Calculated properties

According to r2SCAN+rVV10, Fr3K2H5 (C2/m) has an E_hull of 24 meV atom⁻¹, a crystal density of 4.39 g/cm³ and a formation energy with SOC of -0.239 eV per atom.
According to r2SCAN+rVV10, K3YNp2S6 (C2/m) has an E_hull of 0.0 meV atom⁻¹, an atomization energy per atom of 4.98 eV per atom, a crystal density of 4.55 g/cm³ and a formation energy with SOC of -1.969 eV per atom.
According to r²SCAN, CuSb(PO4)2 (P21/m) has an E_hull of 105 meV atom⁻¹, an atomization energy per atom of 4.79 eV per atom, a crystal density of 4.22 g/cm³ and a formation energy with SOC of -1.793 eV per atom.
At the r2SCAN+U+rVV10 level, Rb3MnBr5 (I4/mcm) shows an E_hull of 13 meV atom⁻¹ and a crystal density of 3.81 g/cm³.
According to r2SCAN+rVV10, C16H12CuN4O4 (C2/c) has an E_hull of 217 meV atom⁻¹, an atomization energy per atom of 5.25 eV per atom and a crystal density of 1.78 g/cm³.
According to r²SCAN, InAsO4·H2O (P-1) has an E_hull of 0.0 meV atom⁻¹, an atomization energy per atom of 4.11 eV per atom and a crystal density of 4.56 g/cm³. When InAsO4(H2O) (triclinic) is measured, the density is 4.598 g/cm³ (calculated from X-ray cell).
According to r2SCAN+rVV10, KCdRuCl6 (P312) has an E_hull of 36 meV atom⁻¹, an atomization energy per atom of 3.21 eV per atom and a crystal density of 3.16 g/cm³.
At the r2SCAN+rVV10 level, Rb2Na3InBr6 (C2/m) shows an E_hull of 39 meV atom⁻¹, an atomization energy per atom of 3.03 eV per atom and a crystal density of 3.66 g/cm³.
According to r²SCAN, fergusonite lutetium orthotantalate (C2/c) has an E_hull of 0.0 meV atom⁻¹, an atomization energy per atom of 7.46 eV per atom, a crystal density of 9.82 g/cm³ and a formation energy with SOC of -3.516 eV per atom. Experimentally, LuTaO4 (phase not stated) has a density of 9.75 g/cm³.
At the r2SCAN+rVV10 level, C10H18N4O3 (Cmcm) shows an E_hull of 180 meV atom⁻¹, an atomization energy per atom of 4.46 eV per atom and a crystal density of 1.43 g/cm³.
According to r²SCAN, EuZnAsH (P3m1) has an E_hull of 0.0 meV atom⁻¹, an atomization energy per atom of 3.07 eV per atom and a crystal density of 6.94 g/cm³.
At the r2SCAN+rVV10 level, C8H6N2O2 (P-1) shows an E_hull of 299 meV atom⁻¹, an atomization energy per atom of 5.20 eV per atom and a crystal density of 1.56 g/cm³.
At the r2SCAN+rVV10 level, C14H10O2 (P-1) shows an E_hull of 187 meV atom⁻¹, an atomization energy per atom of 5.40 eV per atom and a crystal density of 1.45 g/cm³.
At the r2SCAN+rVV10 level, Cs3NbPoS3 (R3m) shows an E_hull of 86 meV atom⁻¹, an atomization energy per atom of 3.88 eV per atom, a crystal density of 4.18 g/cm³ and a formation energy with SOC of -1.265 eV per atom.
According to r2SCAN+U, Li6VCl8 (Fm-3m) has an E_hull of 0.0 meV atom⁻¹ and a crystal density of 2.31 g/cm³. In experiments on it, the density is 2.28 g/cm³ (powder).
At the r2SCAN+rVV10 level, Y7PtBr12 (R-3) shows an E_hull of 14 meV atom⁻¹, an atomization energy per atom of 4.61 eV per atom, a crystal density of 4.83 g/cm³ and a formation energy with SOC of -1.888 eV per atom.
At the r2SCAN+rVV10 level, PbEuTe2 (P4/mmm) shows an E_hull of 5 meV atom⁻¹, an atomization energy per atom of 3.85 eV per atom, a crystal density of 7.36 g/cm³ and a formation energy with SOC of -1.182 eV per atom.
At the r2SCAN+U level, CaTiF5 (C2/c) shows an E_hull of 0.0 meV atom⁻¹ and a crystal density of 2.90 g/cm³.
According to r2SCAN+rVV10, Rb4Y3NpS8 (R-3m) has an E_hull of 2 meV atom⁻¹, an atomization energy per atom of 4.98 eV per atom, a crystal density of 4.17 g/cm³ and a formation energy with SOC of -2.100 eV per atom.
At the r2SCAN+rVV10 level, C14H4Br10 (P-1) shows an E_hull of 210 meV atom⁻¹, an atomization energy per atom of 4.58 eV per atom and a crystal density of 3.39 g/cm³.
At the r2SCAN+rVV10 level, LaBiTe (Pnma) shows an E_hull of 45 meV atom⁻¹, an atomization energy per atom of 4.48 eV per atom, a crystal density of 8.04 g/cm³ and a formation energy with SOC of -1.377 eV per atom.
According to r2SCAN+U, Cs2GaCrF6 (Fm-3m) has an E_hull of 77 meV atom⁻¹ and a crystal density of 4.65 g/cm³.
At the r2SCAN+rVV10 level, Y2Ag2Te3Se (Cm) shows an E_hull of 26 meV atom⁻¹, an atomization energy per atom of 4.32 eV per atom, a crystal density of 6.35 g/cm³ and a formation energy with SOC of -1.156 eV per atom.
According to r2SCAN+rVV10, Hf3TeBr7 (Cm) has an E_hull of 18 meV atom⁻¹, an atomization energy per atom of 4.38 eV per atom and a formation energy with SOC of -1.382 eV per atom.
According to r2SCAN+U+rVV10, TlBaMnBr5 (C2/c) has an E_hull of 131 meV atom⁻¹, a crystal density of 4.30 g/cm³ and a formation energy with SOC of -1.527 eV per atom.
At the r2SCAN+rVV10 level, AlGeI (Cmcm) shows an E_hull of 24 meV atom⁻¹, an atomization energy per atom of 3.39 eV per atom, a crystal density of 4.15 g/cm³ and a formation energy with SOC of -0.295 eV per atom.
At the r²SCAN level, Rb3YNb2O8 (P-3m1) shows an E_hull of 0.0 meV atom⁻¹, an atomization energy per atom of 5.83 eV per atom and a crystal density of 4.18 g/cm³.
According to r²SCAN, Sr4Al6O12Se (I-43m) has an E_hull of 2 meV atom⁻¹, an atomization energy per atom of 6.08 eV per atom and a crystal density of 3.21 g/cm³.
At the r²SCAN level, RbCl2F7 (P-1) shows an E_hull of 3 meV atom⁻¹, an atomization energy per atom of 2.14 eV per atom and a crystal density of 2.88 g/cm³.
According to r2SCAN+rVV10, RbGaBr4 (Pnma) has an E_hull of 11 meV atom⁻¹, an atomization energy per atom of 2.99 eV per atom and a crystal density of 3.77 g/cm³.
According to r2SCAN+U, CsGdMnO3 (Cmcm) has an E_hull of 54 meV atom⁻¹ and a crystal density of 5.60 g/cm³.
At the r²SCAN level, CsBe4(BO3)3 (Pnma) shows an E_hull of 0.0 meV atom⁻¹, an atomization energy per atom of 6.31 eV per atom and a crystal density of 3.17 g/cm³. When CsBe4(BO3)3 (Pnma) is measured, the density is 3.176 g/cm³ (calculated from X-ray cell, X-ray diffraction).